DFT results

- HgZnSSe (space group Cc): Stillinger-Weber (force field) bulk modulus 70 GPa
- VHf2N4 (space group Fd-3m): r²SCAN bulk modulus 240 GPa
- KNaS (space group Pnma): r²SCAN bulk modulus 28 GPa
- LaMg6Ca (space group P-6m2): PBEsol+U bulk modulus 33 GPa
- Au2AgMg (space group I4/mmm): r²SCAN bulk modulus 112 GPa
- MnRuPdAl (space group F-43m): PET-OMat-S (machine-learned potential) (remark: not the ground state) bulk modulus 176 GPa
- Sb4S3Te3 (space group P2/m): rVV10 bulk modulus 35 GPa
- NiAlO3 (space group R3c): MACE-MPA-0 (machine-learned potential) bulk modulus 181 GPa
- Sn6S2Se3Te (space group C2/m): PET-OMat-S (machine-learned potential) bulk modulus 32 GPa
- CuWTi (space group P4/nmm): r²SCAN bulk modulus 194 GPa
- CuPt4Fe3 (space group P4/mmm): r²SCAN bulk modulus 216 GPa
- Rh3Mg2Y (space group P-3m1): r²SCAN bulk modulus 121 GPa
- Sc2SSe2 (space group R3m): r2SCAN+D3(BJ) bulk modulus 39 GPa
- Ta5ReSi2 (space group P-4m2): r²SCAN bulk modulus 234 GPa
- GeSi2O6 (space group P3212): r²SCAN bulk modulus 42 GPa
- HfGd2S5 (space group Pnma): r²SCAN bulk modulus 89 GPa